First-principles data

Dy$_{2}$CoGa$_{8}$ in P4/mmm, #123 was studied in r²SCAN, where its elastic constant C$_{11}$ equals 170 GPa, its elastic constant C$_{12}$ equals 44.7 GPa, its elastic constant C$_{13}$ equals 47.2 GPa, its elastic constant C$_{33}$ equals 167 GPa, its elastic constant C$_{44}$ equals 49.4 GPa and its elastic constant C$_{66}$ equals 49.0 GPa.

Y$_{3}$PdO in Cmcm, #63 was studied in r²SCAN, where its elastic constant C$_{44}$ equals 18.2 GPa, its elastic constant C$_{55}$ equals 57.0 GPa and its elastic constant C$_{66}$ equals 43.8 GPa.

Within r²SCAN, Y$_{2}$InSn$_{3}$ in Cmmm, #65 is found to have an elastic constant C$_{44}$ of 30.6 GPa, an elastic constant C$_{55}$ of 46.7 GPa and an elastic constant C$_{66}$ of 24.4 GPa.

SrPt2S4 in P21/m was studied in r²SCAN, where its elastic constant C$_{46}$ equals -9.9 GPa.

Within r²SCAN+rVV10, C$_{18}$H$_{10}$Ca$_{2}$CuO$_{14}$ in P$\bar{1}$, #2 is found to have an elastic constant C$_{24}$ of 18.6 GPa, an elastic constant C$_{25}$ of -8.5 GPa, an elastic constant C$_{26}$ of 4.7 GPa, an elastic constant C$_{34}$ of 8.2 GPa, an elastic constant C$_{35}$ of -8.8 GPa and an elastic constant C$_{36}$ of -6.2 GPa.

Within r²SCAN+rVV10, CsBa$_{2}$SnS$_{4}$Cl in P2$_{1}$/c, #14 is found to have an elastic constant C$_{44}$ of 10.0 GPa, an elastic constant C$_{55}$ of 13.8 GPa, an elastic constant C$_{66}$ of 19.6 GPa, an elastic constant C$_{15}$ of 1.9 GPa, an elastic constant C$_{25}$ of 0.5 GPa and an elastic constant C$_{35}$ of 1.0 GPa.

Sr$_{2}$Pt$_{2}$Sb in Immm, #71 was studied in r²SCAN+rVV10, where its elastic constant C$_{44}$ equals 27.2 GPa, its elastic constant C$_{55}$ equals 25.8 GPa and its elastic constant C$_{66}$ equals 46.9 GPa.

Within r²SCAN, Pb$_{2}$Cu(BO$_{3}$)$_{2}$ in P2$_{1}$/c, #14 is found to have an elastic constant C$_{44}$ of 39.1 GPa, an elastic constant C$_{55}$ of 24.3 GPa, an elastic constant C$_{66}$ of 26.2 GPa, an elastic constant C$_{15}$ of 2.4 GPa, an elastic constant C$_{25}$ of 3.2 GPa and an elastic constant C$_{35}$ of 7.6 GPa.

Ca$_{2}$Pt$_{2}$GaGe$_{3}$ in Cm, #8 was studied in r²SCAN, where its elastic constant C$_{46}$ equals -0.3 GPa.

Within r²SCAN, Cs$_{2}$HgB$_{9}$Se$_{9}$ in P$\bar{1}$, #2 is found to have an elastic constant C$_{11}$ of 15.1 GPa, an elastic constant C$_{12}$ of 9.0 GPa, an elastic constant C$_{13}$ of 11.6 GPa, an elastic constant C$_{22}$ of 16.6 GPa, an elastic constant C$_{23}$ of 13.5 GPa and an elastic constant C$_{33}$ of 30.6 GPa.

Within r²SCAN, Y3Mg3NiPt2 in P-62m is found to have an elastic constant C$_{11}$ of 112 GPa, an elastic constant C$_{12}$ of 67.4 GPa, an elastic constant C$_{13}$ of 73.6 GPa, an elastic constant C$_{33}$ of 110 GPa and an elastic constant C$_{44}$ of 29.7 GPa.

SrPd2SbAs in P4/nmm was studied in r²SCAN, where its elastic constant C$_{11}$ equals 126 GPa, its elastic constant C$_{12}$ equals 63.5 GPa, its elastic constant C$_{13}$ equals 72.9 GPa, its elastic constant C$_{33}$ equals 136 GPa and its elastic constant C$_{66}$ equals 21.3 GPa.